First-principles data

Mn2Ni3Cu (P4/mmm, no. 123) by PBEsol => unit cell volume 68.24 Å³, number of atoms in the cell 6
Ta3Co2WMo3 (R3, no. 146) by MACE-MPA-0 (machine-learned potential) => unit cell volume (hexagonal axes) 418.5 Å³, number of atoms in the cell 27